HSE06 hybrid DFT gives Tl$_{2}$TiCl$_{2}$F$_{4}$ in C2/m a calculated minimum direct energy gap of 3.84 eV, a calculated band-gap energy (incl. SOC) of 3.75 eV and a calculated min. direct gap (incl. SOC) of 3.82 eV. HSE06 hybrid DFT gives NbCu$_{3}$Po$_{4}$ in P$\bar{4}$3m a calculated minimum direct energy gap of 1.76 eV and a calculated band-gap energy (incl. SOC) of 0.87 eV.